Calculated properties

AsSbSe2Te (R3m) / PBE+D3(BJ) / unit cell volume (hexagonal axes, 15 atoms): 385.7 Å³
Rb3LaCl6 (C2/m) / r2SCAN / unit cell volume (20 atoms): 747.0 Å³